Simulation summary

Formula & Symmetry & Theory & Result \\
\hline
copper yttrium sulfide CuYS$_{2}$ & Pnma & PBE+D3(BJ) & unit cell volume (Z = 4) 314.1 Å³; volume per atom 19.63 Å³ \\
Mn$_{5}$P$_{2}$Te$_{2}$ & P$\bar{3}$m1 & HSE06 & cell volume 186.9 Å³; number of atoms in the cell 9 \\
magnesium cadmium oxide MgCd$_{2}$O$_{3}$ & Cc & r2SCAN & unit cell volume 350.6 Å³; number of atoms in the cell 24 \\
Li2SrSiTe4 & I-42m & r2SCAN+rVV10 & unit cell volume 474.2 Å³; number of atoms in the cell 16; volume per atom 29.64 Å³ \\
thallium selenide Tl$_{7}$Se & P4/mmm & r2SCAN & unit cell volume (8 atoms) 237.8 Å³; volume per atom 29.73 Å³ \\
zirconium vanadium silicide ZrVSi$_{2}$ & Pmn2$_{1}$ & AM05 & cell volume 120.2 Å³; number of formula units Z 2 \\
TiIr2 & Pnma & PBEsol & cell volume V 171.8 Å³; number of atoms in the cell 12; volume per atom 14.32 Å³ \\
zirconium molybdenum carbide Zr$_{2}$Mo$_{2}$C$_{3}$ & R$\bar{3}$m & PET-OMat-S (machine-learned potential) & unit cell volume (hexagonal axes) 269.3 Å³; number of formula units Z 3 \\
BaGd2CuO5 & Pnma & BLYP & volume of the unit cell (Z = 4) 544.3 Å³ \\
tantalum niobium phosphide TaNbP$_{2}$ & P$\bar{6}$m2 & PET-OMAD-S (machine-learned potential) & unit cell volume 62.62 Å³; number of formula units Z 1 \\
double perovskite Ca$_{2}$ScOsO$_{6}$ & - & r2SCAN & unit-cell volume 238.4 Å³; number of formula units Z 2; volume per atom 11.92 Å³ \\
IrRh intermetallic & Pmm2 & PBE & volume of the conventional unit cell (6 atoms) 85.57 Å³; volume per atom 14.26 Å³ \\
PrRhTl4Pb & P4/mmm & r2SCAN+rVV10 & volume of the conventional unit cell 179.3 Å³; number of atoms in the cell 7 \\
Pb$_{2}$TeS & R$\bar{3}$m & vdW-DF-cx & volume of the unit cell (hexagonal axes, 12 atoms) 360.6 Å³; volume per atom 30.05 Å³ \\
LiGe2N3 & Cmc21 & PET-OMAD-S (machine-learned potential) & cell volume (Z = 4) 265.6 Å³ \\
WCr$_{2}$ intermetallic & Fmmm & HSEsol+SOC & conventional cell volume (12 atoms) 150.7 Å³ \\
Ru$_{2}$CuAl$_{3}$ intermetallic & P2/m & PBEsol & volume of the unit cell 78.25 Å³; number of formula units Z 1; volume per atom 13.04 Å³ \\
sphalerite (ZnS) & - & HSE06 & volume of the conventional unit cell 159.7 Å³; number of formula units Z 4 \\
TiWCo$_{4}$ intermetallic & Pmma & PBEsol & cell volume 140.0 Å³; number of atoms in the cell 12; volume per atom 11.67 Å³ \\
scandium lead sulfide Sc$_{2}$PbS$_{4}$ & Pnma & PBEsol & volume of the unit cell (Z = 4) 586.9 Å³ \\
potassium rubidium calcium arsenide KRbCa$_{2}$As$_{2}$ & P4mm & HSE06 & cell volume V 206.9 Å³; number of formula units Z 1 \\
AuBS$_{2}$ & I$\bar{4}$2d & r2SCAN & cell volume V (Z = 4) 256.2 Å³ \\
Ta4N & Pm-3m & PBE & volume of the conventional unit cell (5 atoms) 79.23 Å³; volume per atom 15.85 Å³ \\
TaRu$_{3}$ intermetallic & Pmm2 & MS-PBEl & unit cell volume (Z = 1) 57.94 Å³; volume per atom 14.48 Å³ \\
C$_{22}$H$_{32}$CdN$_{12}$O$_{10}$ & P$\bar{1}$ & r2SCAN+rVV10 & cell volume 678.4 Å³; number of formula units Z 1 \\
lead tin telluride Pb$_{3}$SnTe$_{4}$ & P4/mmm & PET-OMAD-S (machine-learned potential) & cell volume (8 atoms) 263.0 Å³ \\
K2LaAgI6 & P-3m1 & vdW-DF3-opt1 & cell volume 415.2 Å³; number of formula units Z 1 \\
LiAg$_{2}$Al intermetallic & Fm$\bar{3}$m & r2SCAN & conventional cell volume (16 atoms) 247.0 Å³ \\
LuIr2B2 & I4/mmm & r2SCAN & cell volume 130.6 Å³; number of formula units Z 2 \\
ScAlGa2O6 & Cm & MACE-MPA-0 (machine-learned potential) & cell volume 214.2 Å³; number of formula units Z 2 \\
iron cobalt chromium oxide FeCoCr$_{4}$O$_{8}$ & Imm2 & PBE+U & cell volume (28 atoms) 307.4 Å³; volume per atom 10.98 Å³ \\
Ni6Ag2SnPb11 & Pm & r2SCAN+rVV10 & volume of the conventional unit cell (20 atoms) 438.7 Å³ \\